Calculated properties

VASP (PBE+U) predicts that mercury in Ga$_{18}$In$_{18}$N$_{36}$ of thickness 10 nm has a trap energy E$_T$ − E$_V$ of 0.7218 eV, a barrier to non-radiative electron capture of 0.284 eV and a decimal logarithm of the non-radiative Shockley–Read–Hall lifetime of -6.50 s.
DFT (PBEsol) predicts that NbW (Pm-3m) (1 + 1 superlattice) has a V/N of 16.5 A^3/atom.
r2SCAN meta-GGA gives Rb2InCrBr6 (P-1) an E$_f$ of -1.40 eV atom⁻¹.
r2SCAN meta-GGA predicts that Na$_4$Cu$_2$Ti$_2$S$_7$Cl (No. 25) (middle one of the dopant pairs) (remark: doubtful: the cells may differ in a second way, such as a distortion that only some of them made, so their differences needn't come from the stated change) has an E(pair) − E(isolated defects) of 0.052 eV.
DFT (PBEsol) gives TiNiSb (F-43m) a density of states within about 0.2 eV of the Fermi energy of 1.203 states/eV per atom, a mean carrier speed at the Fermi energy of 2.328 10⁵ m/s, a Hill shear modulus of 63.80 GPa, an isotropic Young's modulus in the Voigt–Reuss–Hill (VRH) scheme of 166.1 GPa, an elastic tensor component C$_{11}$ of 226.6 GPa and an elastic tensor component C$_{12}$ of 96.29 GPa.
DFT-LDA predicts that zinc telluride (No. 181) has a lowest zone-center optical phonon frequency (negative if imaginary) of 33.54 1/cm.
r²SCANh gives pyrite-type zinc diselenide an E$_f$ of -0.47 eV atom⁻¹.
r²SCAN+U predicts that Na$_2$NiF$_5$ (No. 15) has a V/N of 12.6 A^3/atom.